First-principles data

formula; symmetry; theory; hull distance [meV per atom]; cohesive energy [eV atom⁻¹]; DOS(EF) [per eV per atom]; band value of the electronic specific heat coefficient [mJ/(mol K²)]; density [g/cm3]; formation energy per atom including spin-orbit coupling [eV atom⁻¹]
Na₆IF₁₂; R3̄, #148; r2SCAN meta-GGA; 108; 3.28; 0.28; 12.3; 2.92; -2.318
Sc₄SnBiN₂; P6̄m2, #187; r2SCAN meta-GGA; 137; 5.24; 0.51; 9.60; 6.42; -1.330